* ScCrFeSi2 (P42/mmc): r2SCAN theoretical density 4.70 g/cm3, energy relative to competing phases 38 meV per atom, energy of cohesion 4.78 eV per atom, total DOS at the Fermi energy 0.41 per eV per atom
* gallium-doped GeO2 with a dopant concentration of 10^16 cm⁻³, annealed at 1000 °C after growth at 1000 °C, an anion share of 1 and a hydrogen partial pressure of 10^0 bar: VASP (PBEsol with hybrid band edges) (remark: hydrogen from H2 or its compound with the anion, whichever gives it the lower chemical potential) acceptor level above the valence band maximum 0.178 eV
* Na2CrN2 (I212121, no. 24): r²SCAN+rVV10 theoretical density 3.31 g/cm3, energy relative to competing phases 142 meV per atom, energy of cohesion 3.51 eV per atom, total DOS at the Fermi energy 0.20 per eV per atom
* YAlSi (Cmcm, no. 63): optB86b-vdW net spin moment 0.00 μB/atom
* cubic boron monoarsenide (F-43m, no. 216): PBEsol isotropic average of the lattice thermal conductivity tensor at room temperature 1206 W/(m·K), average κL at room temperature (isotopically pure) 1386 W/(m·K) [lab value: thermal conductivity = 1300 W/(m K) (zincblende, single crystal, 298 K, nearly defect-free)]
* KMn4P3 (P4/mmm): r²SCAN+rVV10 maximum on-site magnetic moment 3.70 μB, saturation magnetization 0.00 T, FM stabilisation energy against the most favourable competing order -254 meV per magnetic atom
* Ag5CuSn2 (Pmm2): PET-MAD-S 1.6 (machine-learned potential) E_f 0.06 eV per atom
* YGaN2 (P3m1, no. 156): PBEsol shear modulus (VRH average) 37.24 GPa, VRH Young's modulus 102.0 GPa, C11 188.1 GPa, C12 91.75 GPa, C13 106.7 GPa